* Au<sub>3</sub>Ge<sub>4</sub>IrLa<sub>2</sub> [P4mm, tetragonal]: PBEsol with spin–orbit coupling r.m.s. band velocity at the Fermi level 0.62 ×10⁶ m/s, ω<sub>log</sub> 9.8 meV, Allen–Dynes root-mean-square phonon frequency ω<sub>2</sub> 13 meV, λ⟨(ħω)²⟩ 79 meV², phonon energy ħω where cumulative λ(ω) reaches λ/2 8.9 meV, phonon cutoff energy 31 meV
* GeOsSc [P-62m, hexagonal]: PBEsol with spin–orbit coupling r.m.s. band velocity at the Fermi level 0.34 ×10⁶ m/s, ω<sub>log</sub> 17 meV, Allen–Dynes root-mean-square phonon frequency ω<sub>2</sub> 21 meV, λ⟨(ħω)²⟩ 160 meV², phonon energy ħω where cumulative λ(ω) reaches λ/2 16 meV, phonon cutoff energy 42 meV
* BaCd<sub>2</sub> [Imma, orthorhombic]: r2SCAN r.m.s. band velocity at the Fermi level 0.41 ×10⁶ m/s, ω<sub>log</sub> 5.3 meV, Allen–Dynes root-mean-square phonon frequency ω<sub>2</sub> 7.1 meV, λ⟨(ħω)²⟩ 25 meV², phonon energy ħω where cumulative λ(ω) reaches λ/2 6.1 meV, phonon cutoff energy 14 meV
* In<sub>2</sub>La<sub>3</sub>Mg [P-3m1, trigonal]: r2SCAN r.m.s. band velocity at the Fermi level 0.26 ×10⁶ m/s, ω<sub>log</sub> 7.3 meV, Allen–Dynes root-mean-square phonon frequency ω<sub>2</sub> 11 meV, λ⟨(ħω)²⟩ 52 meV², phonon energy ħω where cumulative λ(ω) reaches λ/2 7.7 meV, phonon cutoff energy 24 meV
* AsS<sub>2</sub>Sc<sub>3</sub> [Immm, orthorhombic]: r2SCAN r.m.s. band velocity at the Fermi level 0.67 ×10⁶ m/s, ω<sub>log</sub> 21 meV, Allen–Dynes root-mean-square phonon frequency ω<sub>2</sub> 24 meV, λ⟨(ħω)²⟩ 240 meV², phonon energy ħω where cumulative λ(ω) reaches λ/2 20 meV, phonon cutoff energy 38 meV
* Y2Sn5 [Pmmn]: r2SCAN r.m.s. band velocity at the Fermi level 0.72 ×10⁶ m/s, ω<sub>log</sub> 12 meV, Allen–Dynes root-mean-square phonon frequency ω<sub>2</sub> 14 meV, λ⟨(ħω)²⟩ 78 meV², phonon energy ħω where cumulative λ(ω) reaches λ/2 13 meV, phonon cutoff energy 23 meV
* Ca<sub>4</sub>Ga<sub>3</sub>Pt [Pmm2, orthorhombic]: PBEsol with spin–orbit coupling r.m.s. band velocity at the Fermi level 0.41 ×10⁶ m/s, ω<sub>log</sub> 10 meV, Allen–Dynes root-mean-square phonon frequency ω<sub>2</sub> 14 meV, λ⟨(ħω)²⟩ 74 meV², phonon energy ħω where cumulative λ(ω) reaches λ/2 10 meV, phonon cutoff energy 28 meV
* Tm2Pd2Pb [P4/mbm]: r2SCAN r.m.s. band velocity at the Fermi level 0.61 ×10⁶ m/s, ω<sub>log</sub> 8.2 meV, Allen–Dynes root-mean-square phonon frequency ω<sub>2</sub> 9.9 meV, λ⟨(ħω)²⟩ 40 meV², phonon energy ħω where cumulative λ(ω) reaches λ/2 8.9 meV, phonon cutoff energy 21 meV
* BaGa<sub>4</sub> [I4/mmm, tetragonal]: r2SCAN r.m.s. band velocity at the Fermi level 0.86 ×10⁶ m/s, ω<sub>log</sub> 13 meV, Allen–Dynes root-mean-square phonon frequency ω<sub>2</sub> 15 meV, λ⟨(ħω)²⟩ 99 meV², phonon energy ħω where cumulative λ(ω) reaches λ/2 14 meV, phonon cutoff energy 25 meV